Cd2Mg2S3Te [P3m1]
functional: PBEsol
cell volume V: 206.0 Å³
number of atoms in the cell: 8